r2SCAN+rVV10 run on La3ZnCl3 [Pm-3m] finished: magnetic moment = 0.00 μB per formula unit
DFT (r2SCAN) run on tetragonal MnFeAl [P4/nmm] finished: net magnetic moment = 0.00 μB per formula unit
vdW-DF3-opt2 run on tetragonal Ba2ZrSe2S2 [I4/mmm] finished: total magnetic moment per formula unit = 0.00 μB
r2SCAN+rVV10 run on double perovskite Mn2ScSbO6 finished: magnetic moment per formula unit = 0.00 μB
r2SCAN+U run on SrNdCoO4 [I4mm] (remark: 4f moments left out) finished: total spin moment = 0.00 μB per formula unit
mBEEF run on tetragonal HoSb2O4I [P4/mmm] (remark: another spin order may be lower) finished: magnetic moment per formula unit = 4.0 μB
r2SCAN+rVV10 run on orthorhombic P4O7S [Pmc21] finished: magnetic moment per formula unit = 0.00 μB
DFT (r2SCAN) run on rhombohedral LaMg3Ni8 [R3m] finished: net magnetic moment = 1.70 μB per formula unit
r2SCAN+rVV10 run on monoclinic TlAgInCl6 [C2] finished: net moment = 0.00 μB per formula unit
DFT (r2SCAN) run on ZnS [P42/mnm] finished: magnetic moment per formula unit = 0.00 μB
DFT (r2SCAN) run on Sc5W2C7 [Cmmm] finished: magnetic moment = 0.00 μB/formula unit
r2SCANh run on Rb2HgSnO4 [P4/mmm] finished: magnetic moment per formula unit = 0.00 μB
DFT-PBEsol run on cubic Mn2NiAs [F-43m] (remark: another spin order may be lower) finished: net magnetic moment = 4.27 μB per formula unit
r2SCAN+rVV10 run on ScPtGe [Pnma] finished: total spin moment per formula unit = 0.00 μB
r2SCAN+U run on triclinic CsFeSbF6 [P1] finished: net moment = 4.00 μB per formula unit
DFT (r2SCAN) run on NiAs-type AlP [P63/mmc] finished: magnetic moment per formula unit = 0.00 μB